First-principles data

formula	symmetry	theory	result
TaVO4	Cmmm	CHGNet 0.3.0 (machine-learned potential)	cell volume V 138.6 Å³; number of atoms in the cell 12
Fe3Co3NiPd2	P31m	MACE-MPA-0 (machine-learned potential)	cell volume V (9 atoms) 112.4 Å³